Simulation summary

Task: estimate the PET-OMAD-S (machine-learned potential) result for gamma-TiAl in No. 123.
Answer: cell volume (Z = 1) 31.55 Å³ and volume per atom 15.78 Å³

Task: estimate the PET-MAD-S 1.6 (machine-learned potential) result for Sc4SnSe2S in Imma.
Answer: cell volume (32 atoms) 677.5 Å³ and volume per atom 21.17 Å³

Task: estimate the LAK result for CaPdAl2Ge in No. 42.
Answer: cell volume (20 atoms) 387.4 Å³

Task: estimate the RPBE result for antifluorite Li2Se.
Answer: cell volume 230.9 Å³ and number of atoms in the cell 12

Task: estimate the r²SCAN result for CaPbSn2O6 in No. 123.
Answer: cell volume (Z = 1) 132.4 Å³ and volume per atom 13.24 Å³

Q: What does PET-MAD-S 1.6 (machine-learned potential) give for HgRh2O4 in Fd-3m?
A: The cell volume is 699.2 Å³ and the number of formula units Z is 8.

Q: What does r²SCAN give for PtO in No. 131?
A: The cell volume (Z = 2) is 51.52 Å³.

Task: estimate the PBE+D4 result for defect chalcopyrite CdIn2Te4 in I-4.
Answer: cell volume (Z = 2) 490.2 Å³ and volume per atom 35.01 Å³